Simulation summary

* trigonal Al2Ga2MgSr (space group P-3m1): r2SCAN unit-cell volume (Z = 1) 129.5 Å³
* cubic Al3Sc2Y3O12 (space group Ia-3d): r2SCAN cell volume (Z = 8) 1875 Å³
* hexagonal Al5Mo (space group P6322): r2SCAN cell volume (12 atoms) 181.6 Å³
* tetragonal Al8ZnPt5Ni5Ti (space group I-4m2): r2SCAN unit cell volume (Z = 2) 531.2 Å³
* tetragonal VY2AsO8 (space group I-4m2): LDA+U cell volume 307.8 Å³, number of formula units Z 2
* AgZnInSeS2 (space group P1): r²SCANh volume of the conventional unit cell (12 atoms) 285.4 Å³, volume per atom 23.79 Å³
* ScPdIn5 (space group P4/mmm): LDA unit cell volume 147.7 Å³, number of atoms in the cell 7
* rhombohedral AgCo (space group R-3m): EAM (force field) conventional cell volume (hexagonal axes) 85.78 Å³, number of atoms in the cell 6, volume per atom 14.30 Å³
* trigonal Se (space group P3221): r²SCAN+rVV10 volume of the conventional unit cell 80.61 Å³, number of atoms in the cell 3
* rhombohedral IrCaRbH6 (space group R3m): r2SCAN conventional cell volume (hexagonal axes) 398.5 Å³, number of formula units Z 3
* tetragonal RuTaO4 (space group I41md): r2SCAN conventional cell volume 269.1 Å³, number of formula units Z 4, volume per atom 11.21 Å³
* monoclinic TaYBa2O6 (space group C2/m): PBEsol unit cell volume (20 atoms) 296.2 Å³